DFT results

| Compound | Symmetry | Functional | Conduction-band Fröhlich electron–phonon coupling constant | Conduction-band polaron binding energy [meV] | Fröhlich coupling constant α for holes | Hole-polaron binding energy Eb [meV] | Average LO phonon energy [meV] |
|---|---|---|---|---|---|---|---|
| Hf2ZrGeO8 | I-42m, No. 121 | DFT (r2SCAN) | 4.90 | 358 | 3.89 | 278 | 67 |